MgAg2GeSe4 in I-4 was studied in vdW-DF3-opt1, where its enthalpy of formation equals -0.4 eV/atom. Within r²SCAN+rVV10, La₃CoC₄ in C2/m is found to have an enthalpy of formation of -0.3 eV/atom.